## CoPt3Al6 (P3m1)
PET-OMat-S (machine-learned potential) results
unit cell volume (10 atoms): 156.4 Å³

## RbHg4 (I4/mmm)
DFT (r2SCAN) results
unit-cell volume (Z = 2): 320.0 Å³
volume per atom: 32.00 Å³

## zirconium dinitrate oxide (ZrO(NO3)2) (P-1)
r2SCAN+rVV10 results
cell volume V (Z = 4): 474.4 Å³

## IrCuAl2 (Cmme)
DFT (PBE) results
unit cell volume (Z = 4): 218.1 Å³

## RuTi (R-3m)
PET-OMAD-S (machine-learned potential) results
unit cell volume (hexagonal axes): 84.63 Å³
number of atoms in the cell: 6
volume per atom: 14.10 Å³

## AlHfVO6 (P21/c)
DFT (r2SCAN) results
volume of the unit cell (Z = 4): 358.9 Å³

## wurtzite cadmium(II) selenide (P63mc)
DFT (PBE) results
cell volume: 120.3 Å³
number of atoms in the cell: 4

## Rb3TlLa2In2O8 (C2/m)
MACE-MPA-0 (machine-learned potential) results
cell volume: 582.9 Å³
number of atoms in the cell: 32

## FeTaSe4 (P-6m2)
rev-vdW-DF2 results
unit cell volume (6 atoms): 122.5 Å³
volume per atom: 20.41 Å³

## BaSrSeF2 (P4mm)
r2SCAN+rVV10 results
cell volume V: 130.4 Å³
number of formula units Z: 1

## orthorhombic samarium orthochromite
AM05 results
conventional cell volume: 220.8 Å³
number of atoms in the cell: 20

## bcc Fe (Im-3m)
B3LYP results
unit cell volume: 24.94 Å³
number of atoms in the cell: 2

## molybdenum monophosphide (MoP) (I41md)
PET-OMat-S (machine-learned potential) results
unit cell volume (Z = 4): 116.3 Å³
volume per atom: 14.53 Å³

## CaIrF5 (C2/c)
DFT (r2SCAN) results
unit-cell volume (28 atoms): 422.5 Å³

## SrMo6Se6 (P-6)
r2SCAN+rVV10 results
unit-cell volume (Z = 1): 291.2 Å³

## Ti2PtS4Se2 (Cm)
r2SCAN+D3(BJ) results
volume of the unit cell: 360.4 Å³
number of formula units Z: 2

## NbWS2Se2 (P3m1)
PBE+D3(BJ) results
unit cell volume: 115.3 Å³
number of atoms in the cell: 6

## TiTaNi2Si4 (P2/m)
MACE-MPA-0 (machine-learned potential) results
volume of the unit cell (Z = 1): 108.7 Å³
volume per atom: 13.59 Å³

## Pd8AgTe2 (Cm)
DFT (r2SCAN) results
volume of the unit cell: 374.4 Å³
number of formula units Z: 2

## SnSi6C (P-42m)
MACE-MPA-0 (machine-learned potential) results
unit cell volume (Z = 1): 150.1 Å³

## Rb3Mo7S14F3 (P-1)
r2SCAN+rVV10 results
unit-cell volume: 1120 Å³
number of atoms in the cell: 54
volume per atom: 20.75 Å³

## PdP2Br2 (P21/c)
DFT (r2SCAN) results
unit cell volume (10 atoms): 263.6 Å³

## TiRu3 (P63/mmc)
r2SCAN+SOC results
conventional cell volume (Z = 2): 111.9 Å³

## YOsH6 (I-4m2)
DFT (r2SCAN) results
unit cell volume (Z = 2): 166.7 Å³
volume per atom: 10.42 Å³